Task: estimate the r2SCAN result for CoCuGe₂Mn [Pmma, No. 51].
Answer: mean atomic volume 13.5 Å³ per atom

Q: What does r2SCAN give for In₂SnSr [P4/mmm, No. 123]?
A: The mean atomic volume is 28.2 Å³ per atom.

Task: estimate the r2SCAN+rVV10 result for K₄PuS₈U₃ [R3̄m, No. 166].
Answer: mean atomic volume 26.6 Å³ per atom

Q: What does WC give for La₃OSc [Pm3̄m, No. 221]?
A: The mean atomic volume is 25.6 Å³ per atom.

Task: estimate the PBEsol result for PtRh₃ [I4/mmm, No. 139].
Answer: mean atomic volume 13.9 Å³ per atom

Task: estimate the r2SCAN+rVV10 result for Cs3Na2CeBr9 [P-3m1].
Answer: mean atomic volume 36.1 Å³ per atom

Task: estimate the r2SCAN result for Ag7RhF12 [R-3].
Answer: mean atomic volume 14.9 Å³ per atom

Q: What does r2SCAN give for Ni₇Ti₃ [P1̄, No. 2]?
A: The mean atomic volume is 11.9 Å³ per atom.

Task: estimate the r2SCAN result for BNi₂Rh₄Ti₂ [I4/mmm, No. 139] (uniaxial [110] strain of +1%).
Answer: mean atomic volume 12.6 Å³ per atom

Q: What does r2SCAN+rVV10 give for BaCuCmSe3 [Cmcm]?
A: The mean atomic volume is 26.2 Å³ per atom.

Q: What does LDA give for ordered Al₀.₅Ga₀.₅ [Cmcm, No. 63]?
A: The mean atomic volume is 17.6 Å³ per atom.

Q: What does PET-OMAD-S (machine-learned potential) give for AlAs₃In₃P [P3m1, No. 156]?
A: The mean atomic volume is 26.1 Å³ per atom.

Task: estimate the r2SCAN+rVV10 result for full-Heusler AlCo₂Mn (+2.4% biaxial strain parallel to (111)).
Answer: mean atomic volume 11.7 Å³ per atom

Q: What does r2SCAN give for Cs₂NpO₁₂W₃ [R3̄m, No. 166]?
A: The mean atomic volume is 16.5 Å³ per atom.

Task: estimate the r2SCAN+rVV10 result for La₃OSn [Imm2, No. 44].
Answer: mean atomic volume 27.9 Å³ per atom

Task: estimate the r2SCAN result for MnS₂Zn [R3m, No. 160].
Answer: mean atomic volume 20.5 Å³ per atom

Q: What does BEEF-vdW give for In₅Sb₃SnTe [P1, No. 1]?
A: The mean atomic volume is 38.2 Å³ per atom.

Task: estimate the r2SCAN result for CoFeGe₂Sr [I4̄m2, No. 119].
Answer: mean atomic volume 18.4 Å³ per atom

Task: estimate the PBEsol result for ordered Mg₀.₈Zn₀.₂Se [I4̄m2, No. 119].
Answer: mean atomic volume 25.4 Å³ per atom

Task: estimate the WC result for Ge2Mg2S3Te [Cm].
Answer: mean atomic volume 21.1 Å³ per atom

Q: What does r2SCAN+rVV10 give for Rb2ThAu6 [P1] (no spin)?
A: The mean atomic volume is 25.3 Å³ per atom.

Task: estimate the r2SCAN result for PdAuS2 [R-3m].
Answer: mean atomic volume 20.1 Å³ per atom

Task: estimate the r2SCAN result for Cu₂O₅Sr₃ [Immm, No. 71].
Answer: mean atomic volume 13.9 Å³ per atom

Task: estimate the HSE06 result for Al₄As₂NP [R3m, No. 160].
Answer: mean atomic volume 18.9 Å³ per atom